Simulation summary

Formula	Space group	Functional	Remark	Pugh's ductility index (B/G)	P-wave velocity VP [km s⁻¹]	Sound velocity vT (shear mode) [km s⁻¹]	Debye sound velocity vD [km s⁻¹]	θD [K]	Amorphous limit of the lattice thermal conductivity [W/m·K]
K2PdAs2	Cmcm	r2SCAN+rVV10	-	1.87	3.29	1.84	2.05	202	0.43
La2Ni4AlGe3	P-4m2	r2SCAN	metallic, and in good metals electrons carry most of the heat	2.56	4.95	2.51	2.81	325	0.83
Y2HfNbN4	P2/m	r2SCAN	metallic, and in good metals electrons carry most of the heat	1.46	7.27	4.35	4.81	616	1.6
Ba3GdRu2O9	P63/mmc	r2SCAN	-	2.50	5.32	2.72	3.04	369	0.99